Task: estimate the r²SCAN result for Cu4LaRh2 [I4/mmm, no. 139].
Answer: cell volume per atom 15.2 Å3/atom

Task: estimate the r²SCAN result for Y3Ag3TiS8 [R-3m] (remark: has imaginary modes).
Answer: frequency of the highest polar LO mode 320 cm-1

Q: What does r2SCAN+rVV10 give for Ag2Ba3P4Zn2 [P-3m1, no. 164] (for T = 300 K)?
A: The a-axis lattice thermal conductivity is 2.5 W m⁻¹ K⁻¹, the b-direction phonon thermal conductivity k_ph is 2.5 W m⁻¹ K⁻¹ and the lattice part of the thermal conductivity along c is 1.9 W m⁻¹ K⁻¹.

Task: estimate the r²SCAN result for elemental rubidium (Rb) [Fddd, no. 70].
Answer: minimum Rb–Rb interatomic distance 4.62 Å